{"formula": "CePt", "sg": "No. 63", "xc": "PET-OMat-S (machine-learned potential)", "unit-cell volume [Å³]": 188.8, "number of atoms in the cell": 8}
{"formula": "NiAuAgIn", "sg": "No. 216", "xc": "MACE-MPA-0 (machine-learned potential)", "volume of the unit cell [Å³]": 269.8, "number of atoms in the cell": 16}